SevenNet-l3i5 (machine-learned potential) gives ZnAuSrSi$_{2}$ (No. 119) a unit cell volume (Z = 2) of 195.9 Å³ and a volume per atom of 19.59 Å³.
PET-MAD-S 1.6 (machine-learned potential) gives CdPb3Se3Te (R3m) a unit-cell volume (hexagonal axes) of 788.1 Å³, a number of formula units Z of 3 and a volume per atom of 32.84 Å³.